First-principles data

When AlRuLa2O6 in P4/mmm is calculated with PBE (remark: doubtful; another spin order may be lower), the magnetic moment is 0.71 μB per formula unit.

When Ag7SiF12 in R-3 is calculated with r2SCAN, the magnetic moment is 0.98 μB per formula unit.

When Sr3CrMnO7 in Aea2 is calculated with PBE+U, the magnetic moment is 0.00 μB per formula unit.

We ran r²SCAN+rVV10 on TiGaBiS5 in P2_12_12_1 and found that its magnetic moment is 0.00 μB per formula unit.

When GaHgSbTe in R3m is calculated with r²SCANh, the magnetic moment is 0.00 μB per formula unit.

When Sr3BiMn2Ti2O12 in C2/m is calculated with r²SCAN+U, the magnetic moment is 0.00 μB per formula unit.

We ran r2SCAN on HfSn4O10 in Pmma and found that its magnetic moment is 0.00 μB per formula unit.

When Nb3MnLi2O8 in R3m is calculated with r2SCAN (remark: another spin order may be lower), the magnetic moment is 2.00 μB per formula unit.

When Al2IrFe2 in I4/mmm is calculated with r2SCAN, the magnetic moment is 4.70 μB per formula unit.

When SnMnGe in I4mm is calculated with PBEsol (remark: another spin order may be lower), the magnetic moment is 2.28 μB per formula unit.

When PuRb2CsCl5 in Immm is calculated with r²SCAN+U, the magnetic moment is 6.00 μB per formula unit.

When potassium pentavanadate (K3V5O14) in P31m is calculated with r²SCAN+U, the magnetic moment is 0.00 μB per formula unit.

When Ga4CoMn3 in P4/mmm is calculated with PBEsol (remark: another spin order may be lower), the magnetic moment is 7.17 μB per formula unit.

When ZnKAs in P6_3/mmc is calculated with PBEsol, the magnetic moment is 0.00 μB per formula unit.

We ran r2SCAN on La3MnFe2C6 in Amm2 and found that its magnetic moment is 0.00 μB per formula unit.

We ran PBE+U on CoZnTlF6 in P-31c and found that its magnetic moment is 0.00 μB per formula unit.

We ran r2SCAN on CuBS2 in Pna2_1 and found that its magnetic moment is 0.00 μB per formula unit.

When Cu3Ti in Pm-3m is calculated with HSE06, the magnetic moment is 2.47 μB per formula unit.

When La3NTe3 in I4_132 is calculated with r2SCAN, the magnetic moment is 0.00 μB per formula unit.

We ran r²SCAN+U on FeCu3O3 in Pca2_1 and found that its magnetic moment is 0.00 μB per formula unit.

When V2SiO4 in Fd-3m is calculated with r2SCAN, the magnetic moment is 0.00 μB per formula unit.

When nickel dichromate (NiCr2O7) in P2_1 is calculated with r²SCAN+U, the magnetic moment is 0.00 μB per formula unit.

We ran HSE06 on lanthanum disilicate (La2Si2O7) in C2/m and found that its magnetic moment is 0.00 μB per formula unit.

We ran PBEsol on Ru2Mn in Cmcm and found that its magnetic moment is 0.00 μB per formula unit.

When ScTbGe in I4/mmm is calculated with PBEsol (remark: 4f moments left out; the magnetic order is undecided), the magnetic moment is 0.43 μB per formula unit.

We ran PBE0 on aragonite-type barium carbonate and found that its magnetic moment is 0.00 μB per formula unit.

When NiPt5As in P4/mmm is calculated with SOGGA11, the magnetic moment is 0.00 μB per formula unit.

When MgNiO2 in R-3m is calculated with HSE03 (remark: other calculations of this phase find no net moment), the magnetic moment is 2.0 μB per formula unit.

When NiCrSrO4 in Pmmn is calculated with r2SCAN (remark: another spin order may be lower), the magnetic moment is 2.88 μB per formula unit.

We ran WC on NiCo3 in P-6m2 and found that its magnetic moment is 5.49 μB per formula unit.

We ran r²SCAN+U on CuLa3O6 in P2/m and found that its magnetic moment is 0.00 μB per formula unit.

We ran r²SCAN+rVV10 on AgBSe2 in C2 and found that its magnetic moment is 0.00 μB per formula unit.